Simulation summary

Formula; Space group; System; Functional; Work function φ [eV]
CoAl6Si2; P-62m; (0001) surface, ending in Al3Si2 over CoAl3; r2SCAN; 4.5